DFT results

| crystal | symmetry | case | functional | remark | DOS within ~0.2 eV of EF [states/eV per atom] |
|---|---|---|---|---|---|
| hexagonal ordered Nb0.5Ta0.5Ir3 | P-6m2 | - | LAK | - | 0.345 |
| orthorhombic Ta5Pt | Cmmm | fixed V5Pt cell | DFT-PBEsol | - | 0.493 |
| tetragonal SrSi2 | - | - | OFR2 | - | 0.297 |
| Ta3ZnN | Cmcm | at 6 GPa | DFT (r2SCAN) | - | 0.338 |
| Nb2Ti2C3 | R3m | on the lattice of Nb2V2C3 | DFT (r2SCAN) | - | 0.410 |
| Heusler ZrPd2In (110) | - | thickness t = 6.9 Å | MS-PBEl | doubtful: the k-mesh, or the interpolation on it, may be too coarse | 0.507 |
| monoclinic WTiN | C2/m | fixed WMoN cell | v2-sregTM | - | 0.672 |
| MnP-type NiSi | Pnma | +4.5% shear strain between [001] and [010] | DFT (LDA) | - | 0.292 |